r²SCAN+U+rVV10 run on Mn2TiO6 (space group C2/m, monoclinic) finished: hole mass (at 13° from the normal to the bc plane) = 2.9 m_e, hole mass (along b) = 4.0 m_e, hole mass (at 13° from c) = 6.0 m_e
r²SCAN+U run on CrUF6 (space group C2/m, monoclinic) finished: nearest neighbours (Cr–F) = 1.99 Å, nearest neighbours (U–F) = 2.14 Å
r²SCAN+rVV10 run on HfO2-SiO2-Al2O3 glass (molar ratio 87.2:10.3:2.6) (remark: a learned potential made the glass; this method failed its lab check; its conductivities tend to be low) finished: Allen-Feldman thermal conductivity at 300 K = 0.799 W/(m K), thermal diffusivity at 300 K = 0.321 mm²/s
r²SCAN+rVV10 with HSE06 band edges run on orthorhombic PtSi (011) contact on orthorhombic PtF4 (110) (remark: this method failed a lab check: a barrier's change between two metals on one substrate) finished: electron barrier = 0.73 eV, hole barrier = 2.57 eV